When interstitial Cu in amorphous ZrSiO4 (mean over sites) is calculated with HSE (remark: this method failed its lab check; a learned potential made the glass), the defect U_eff, charge state +1 is 3.12 eV and the defect U_eff, charge state 0 is -0.22 eV. We ran r2SCAN+rVV10 on C10H16Cl6 (space group C2/c) and found that its shear modulus G is 5.7 GPa, its Young's modulus E is 14.9 GPa, its Poisson ratio is 0.31, its ρ_calc is 1.64 g/cm³, its hydrostatic bulk modulus is 13.1 GPa and its universal anisotropy index A^U is 3.0. When La3CoGa3Ge2 (space group P-62m) is calculated with r²SCAN, the mean net atomic charge of La from Bader analysis is 1.38 e, the mean net atomic charge of Co from Bader analysis is -0.62 e, the mean net atomic charge of Ga from Bader analysis is -0.29 e and the mean net atomic charge of Ge from Bader analysis is -1.31 e. We ran r2SCAN+rVV10 on HfZr2Se6 (space group P-3m1) and found that its one-dimensional rms displacement of Hf atoms at 298 K is 0.090 Å, its one-dimensional rms displacement of Zr atoms at 298 K is 0.093 Å and its one-dimensional rms displacement of Se atoms at 298 K is 0.084 Å. When Cs2KMnF6 (space group Fm-3m) is calculated with PBE0, the spin moment of manganese is 3.30 μB. When Na3RuF7 (space group Cm) is calculated with GGA-PBEsol, the net magnetization is 0.2 μ_B/atom. When tungsten monohydride (space group P63/mmc) is calculated with r²SCAN (remark: metallic, and in good metals electrons carry most of the heat), the Pugh's ratio B/G is 1.84, the longitudinal speed of sound is 5.58 km s⁻¹, the shear sound velocity is 3.14 km s⁻¹, the mean sound speed is 3.49 km s⁻¹, the Debye temp. is 504 K and the theoretical minimum κ_L is 1.6 W/(m·K). We ran r2SCAN+rVV10 on La2Te (space group Cmcm) and found that its λ_dip (reflectance) is 410 nm and its reflectance R(λ_dip) is 26 %.